Calculated properties

When BaF$_{6}$Mn (space group R-3m, no. 166) is calculated with r2SCAN+U, the E above hull is 0.0 meV atom⁻¹ and the crystallographic density D$_{x}$ is 4.61 g/cm3. Experimentally, BaF6Mn (R-3m) has a density of 4.58 g/cm³ (BaGeF6 type, X-ray density).